Within rVV10, LiZnCl3 (#36) is found to have a lowest optical phonon at the zone centre (negative if imaginary) of 38.89 cm⁻¹.
alpha-trisilicon tetranitride (ε_biax = +1.5% in the (11-20) plane) was studied in r²SCAN, where its lowest optical phonon at the zone centre (negative if imaginary) equals 206.5 cm⁻¹, its mean electronic relative permittivity equals 4.045 and its long-wavelength refractive index (mean over directions) equals 2.011. When unstrained Si3N4 (phase not stated) is measured, the electronic permittivity is 4. When unstrained Si3N4 (α, P31c) is measured, the refractive index is 2.1 (single crystal).
Within r²SCAN, ordered ZnSe0.125Te0.875 (#156) (ε_biax = -2% in the (10-10) plane) is found to have a lowest optical phonon at the zone centre (negative if imaginary) of 20.52 cm⁻¹.
Within GGA-PBEsol, Zr2MoAu (#123) (+1.5% [100]/[001] shear strain) (remark: doubtful: differences from other cells or methods may come from unequal k-meshes, smearings or other settings) is found to have a lowest optical phonon at the zone centre (negative if imaginary) of 105.7 cm⁻¹.
Within HSE, CsAgCdO2 (#12) (lattice parameters set to CsNaCdO2 values) is found to have a lowest optical phonon at the zone centre (negative if imaginary) of 22.13 cm⁻¹.
Within GGA-PBEsol, Ca2FeAgO6 (#148) is found to have a lowest optical phonon at the zone centre (negative if imaginary) of 47.41 cm⁻¹.
BePbS2 (#26) was studied in PET-MAD-S 1.6 (machine-learned potential), where its lowest optical phonon at the zone centre (negative if imaginary) equals 41.76 cm⁻¹.
Within HSE, BaSr2Bi2 (#164) is found to have a lowest optical phonon at the zone centre (negative if imaginary) of 50.48 cm⁻¹.